DFT results

compound & symmetry & functional & effective static dielectric constant seen by a point charge \\
\hline
NaSbSe2 & P21/c & r2SCAN+rVV10 & 24.9 \\